First-principles data

WCaN$_2$ (space group P6$_3$/mmc, No. 194)
functional: GGA-PBE
density: 9.19 g/cc
atomisation energy per atom: 6.13 eV/atom

AuAgK$_2$ (space group Cmcm, No. 63)
functional: r²SCAN
density: 5.27 g/cc
atomisation energy per atom: 2.17 eV/atom
density of states at the Fermi level: 0.198 per eV per atom

lithium metathiogermanate (Li$_2$GeS$_3$) (space group Cmc2$_1$, No. 36)
functional: r²SCAN
density: 2.47 g/cc
energy relative to competing phases: -20 meV per atom
atomisation energy per atom: 3.68 eV/atom

aluminum phosphate (AlPO$_4$) (space group P3$_1$21, No. 152)
functional: r²SCAN
density: 2.14 g/cc
energy relative to competing phases: 11 meV per atom
atomisation energy per atom: 5.91 eV/atom
measured: AlPO4 (berlinite, P3121): density 2.62 g/cm³ (298 K)